{"formula": "orthorhombic KNb3O12Te2", "sg": "Pbcm", "xc": "r²SCAN shifted to the HSE06 gap", "static refractive index n(0)": 2.09, "ε_inf": 4.38, "n at 589 nm": 2.16, "long-wavelength birefringence": 0.104, "refractive-index anisotropy at 589 nm": 0.118, "Abbe value": 23}
{"formula": "LaPt4B", "sg": "P6/mmm", "xc": "r2SCAN meta-GGA", "number of electrons in occupied 5d states per La atom": 2.0, "EF-referenced center of mass of the occupied La 5d partial DOS [eV]": -3.60, "number of electrons in occupied 4f states per La atom": 0.2, "EF-referenced center of mass of the occupied La 4f partial DOS [eV]": -2.63, "number of electrons in occupied 5d states per Pt atom": 8.9, "EF-referenced center of mass of the occupied Pt 5d partial DOS [eV]": -3.66}
{"formula": "trigonal Ce2H2TeSe", "sg": "P-3m1", "xc": "r2SCAN meta-GGA", "average Ce Bader charge [e]": 1.76, "average H Bader charge [e]": -0.61, "average Te Bader charge [e]": -1.08, "average Se Bader charge [e]": -1.22}
{"formula": "trigonal Ra2NH", "sg": "P-3m1", "xc": "r²SCAN+rVV10 shifted to the HSE06 gap", "theoretical onset energy in excess of the band gap Eg [eV]": 0.69, "threshold energy for direct absorption of 10 per micrometer [eV]": 2.69, "α at 589 nm (direct transitions only) [per μm]": 0.00, "ideal solar cell efficiency η (thickness L = 0.5 μm, direct absorption) [%]": 8.9}
{"formula": "Ca2O2Cl3", "sg": "C2/m", "case": "-1% uniaxial strain along [100]", "xc": "r2SCAN meta-GGA", "theoretical electronic band gap [eV]": 0.00}
{"formula": "K3VO4", "sg": "I-42m", "case": "(100) surface", "xc": "HSE06, as a correction to r²SCAN+rVV10", "remark": "a learned potential puts a cut that couldn't be used 0.11 J/m² lower; the crystal distorts in a learned potential", "E_vac − E_VBM (HSE06) [eV]": 6.97, "EA (HSE06, most stable surface) [eV]": 1.51}
{"formula": "tetragonal AlNb5P2", "sg": "I4/mcm", "xc": "r2SCAN meta-GGA", "minimum Nb–P interatomic distance [Å]": 2.54, "minimum Nb–Al interatomic distance [Å]": 2.79}
{"formula": "Rb3Mn2Br7", "sg": "I4/mmm", "xc": "HSE06 hybrid DFT", "maximum absolute local magnetic moment on Mn (atomic-sphere integration) [Bohr magnetons]": 4.50}
{"formula": "orthorhombic Al3YSrO7", "sg": "Cmm2", "case": "mobile holes (h⁺)", "xc": "r²SCAN + SOC", "remark": "The holes are so heavy that they may hop rather than move in bands, which the calculation assumes", "S at carrier concentration 1e+18 cm⁻³ and T = 900 K [μV K⁻¹]": 831, "S at carrier concentration 1e+19 cm⁻³ and T = 900 K [μV K⁻¹]": 633, "S at carrier concentration 1e+20 cm⁻³ and T = 900 K [μV K⁻¹]": 435, "S at carrier concentration 1e+21 cm⁻³ and T = 900 K [μV K⁻¹]": 240}
{"formula": "Ba6Se3TeS2", "sg": "C2/m", "case": "-1% biaxial strain in the (001) plane", "xc": "r2SCAN meta-GGA", "energy difference ΔE with respect to the unstrained lattice [meV per atom]": 1.854, "average in-plane normal stress (+ tensile, − compressive) [GPa]": -0.821}
{"formula": "cubic Al3Nb3N", "sg": "Fd-3m", "xc": "r2SCAN meta-GGA", "Re(ε) at 633 nm": 7.4, "imaginary permittivity ε″ at 633 nm": 29}
{"formula": "orthorhombic Cu2GeSe3", "sg": "Imm2", "case": "point defect Br_Se (next to 2 Cu and 2 Ge), 1 out of 15", "xc": "GGA-PBEsol", "remark": "doubtful: it relaxed to a cell whose proportions differ from the given one's by over 8%", "density of states within about 0.4 eV of the Fermi energy [states/eV per atom]": 0.263}